Simulation summary

Q: What does r2SCAN+U give for triclinic Li3CoO3 in P-1?
A: The hull distance is 79 meV/atom and the ρ is 3.13 g cm⁻³.

Task: estimate the r2SCAN result for rhombohedral CaLa2Ni2Pt7 in R-3m.
Answer: N(EF) including spin-orbit coupling 0.53 per eV per atom and E_coh (SOC) 5.42 eV per atom